{"formula": "PoO₄Te", "sg": "C2/c", "xc": "derived from a search for surface states (r2SCAN+rVV10)", "remark": "may differ on a face or cut of like energy", "surface band gap as a percentage of the bulk gap at the semi-local level [%]": 99}